Computed values

rhombohedral Cd5Te4S [R3m] by r²SCAN+rVV10 => equilibrium morphology flatness 1, mean specific surface energy of the Wulff polyhedron 0.36 J m-2